{"compound": "cadmium silicon phosphide chalcopyrite", "system": "O on the P site, in the growth limit that most favours this defect", "method": "r2SCAN with HSE06 band edges", "remark": "further charges may be stable", "E_form (E_F at midgap) [eV]": 1.98}
{"compound": "argyrodite Ag7PS6", "system": "Cu interstitial, in the growth limit that most favours this defect", "method": "r2SCAN with HSE06 band edges", "remark": "further charges may be stable", "E_form (E_F at midgap) [eV]": 0.62}
{"compound": "BaBiBS4", "space_group": "C2/m, no. 12", "system": "Ho on the Bi site, in the growth limit that most favours this defect", "method": "r2SCAN with HSE06 band edges", "remark": "further charges may be stable", "E_form (E_F at midgap) [eV]": 0.45}
{"compound": "Ba2Sr3As4", "space_group": "P21/c", "system": "C on As's site, site 4e at 0.0 0.11 0.61, in the growth that favours it most", "method": "r2SCAN+rVV10 with HSE06 band edges", "E_form (E_F at midgap) [eV]": 3.40}
{"compound": "lutetium gallium garnet", "space_group": "Ia-3d, no. 230", "system": "Ga interstitial, in the growth limit that most favours this defect", "method": "r2SCAN with HSE06 band edges", "E_form (E_F at midgap) [eV]": 2.23}
{"compound": "Sc3InS6", "space_group": "R3, no. 146", "system": "Mg on the In site, in the growth limit that most favours this defect", "method": "r2SCAN with HSE06 band edges", "E_form (E_F at midgap) [eV]": 0.24}
{"compound": "CdZn3O4", "space_group": "Pmn2_1, no. 31", "system": "F on the O site, under growth conditions most conducive to the defect, on the 2a site at (0, 0.8, 0.13)", "method": "r2SCAN with HSE06 band edges", "remark": "further charges may be stable", "E_form (E_F at midgap) [eV]": -0.57}
{"compound": "PbUO2(SeO3)2", "space_group": "Pmc2_1, no. 26", "system": "Tl on the Pb site, 2b (0.5 0.44 0.2), allowed μ_i giving the lowest defect E_form", "method": "r2SCAN with HSE06 band edges", "remark": "further charges may be stable", "E_form (E_F at midgap) [eV]": 0.33}
{"compound": "CdZnTe2", "space_group": "P3m1", "system": "N on Te's site, site 1b at 1/3 2/3 0.85, in the growth that favours it most", "method": "r2SCAN+rVV10 with HSE06 band edges", "E_form (E_F at midgap) [eV]": 2.06}
{"compound": "AgCdInSe3", "space_group": "Cm, no. 8", "system": "Li on the Cd site, in the growth limit that most favours this defect", "method": "r2SCAN+rVV10 with HSE06 band edges", "remark": "further charges may be stable", "E_form (E_F at midgap) [eV]": 0.36}
{"compound": "MgCd4Te5", "space_group": "I-4m2", "system": "interstitial Te, in the growth that favours it most", "method": "r2SCAN+rVV10 with HSE06 band edges", "E_form (E_F at midgap) [eV]": 1.93}
{"compound": "Mg2CdTe3", "space_group": "Cc, no. 9", "system": "Mg interstitial, in the growth limit that most favours this defect", "method": "r2SCAN+rVV10 with HSE06 band edges", "remark": "further charges may be stable", "E_form (E_F at midgap) [eV]": 1.38}
{"compound": "La4Si2O7S3", "space_group": "I41/amd", "system": "Zr on La's site, site 16h at 0 0.01 0.34, in the growth that favours it most", "method": "r2SCAN with HSE06 band edges", "remark": "further charges may be stable", "E_form (E_F at midgap) [eV]": 1.24}
{"compound": "HgCd3Te4", "space_group": "P-43m, no. 215", "system": "In on the Cd site, in the growth limit that most favours this defect", "method": "r2SCAN+rVV10 with HSE06 band edges", "E_form (E_F at midgap) [eV]": -0.02}
{"compound": "Y2Mo4O15", "space_group": "P21/c", "system": "F on O's site, site 4e at 0.28 0.65 0.08, in the growth that favours it most", "method": "r2SCAN with HSE06 band edges", "E_form (E_F at midgap) [eV]": 0.50}
{"compound": "MgZnSe2", "space_group": "P-4m2, no. 115", "system": "Er on the Zn site, in the growth limit that most favours this defect", "method": "r2SCAN+rVV10 with HSE06 band edges", "remark": "further charges may be stable", "E_form (E_F at midgap) [eV]": 0.75}